{"formula": "AgCuGeSe3", "sg": "Cc", "xc": "HSE06 + spin-orbit coupling", "largest principal hole effective mass [m0]": 2.5, "density-of-states mass m_d* for holes [m0]": 0.80, "effective density of states in the valence band at 300 K [cm^-3]": 1.8e+19}
{"formula": "Cu2CdSnTeSe3", "sg": "Cm", "xc": "HSE06 + spin-orbit coupling", "largest principal hole effective mass [m0]": 1.3, "density-of-states mass m_d* for holes [m0]": 0.51, "effective density of states in the valence band at 300 K [cm^-3]": 9.1e+18}
{"formula": "Ba5P4", "sg": "Cmce", "xc": "HSE06 + spin-orbit coupling", "largest principal hole effective mass [m0]": 5.1, "density-of-states mass m_d* for holes [m0]": 1.0, "effective density of states in the valence band at 300 K [cm^-3]": 2.5e+19}
{"formula": "Hg4TeS3", "sg": "Pmn21", "xc": "HSE06 + spin-orbit coupling", "largest principal hole effective mass [m0]": 1.4, "density-of-states mass m_d* for holes [m0]": 0.62, "effective density of states in the valence band at 300 K [cm^-3]": 1.2e+19}